When BaCeAlS₄ (space group P2₁/m) is calculated with HSE06, the calculated direct band gap is 2.87 eV.

We ran r²SCAN on MnFe₅ (space group Cmmm) and found that its Mn 3d orbital occupancy per atom is 5.8, its manganese 3d band centre (filled states only, Fermi level at zero) is -1.98 eV, its Fe 3d orbital occupancy per atom is 6.7 and its iron 3d band centre (filled states only, Fermi level at zero) is -2.37 eV.